Y2AgAu in P4/mmm, #123 by r²SCAN -> reflectance at a wavelength of 450 nm 27 %, reflectance at a wavelength of 550 nm 39 %, reflectance at a wavelength of 633 nm 52 %, reflectance at a wavelength of 650 nm 55 %
TaNbCrMn in F-43m, #216 by r²SCAN -> reflectance at a wavelength of 450 nm 60 %, reflectance at a wavelength of 550 nm 57 %, reflectance at a wavelength of 633 nm 56 %, reflectance at a wavelength of 650 nm 56 %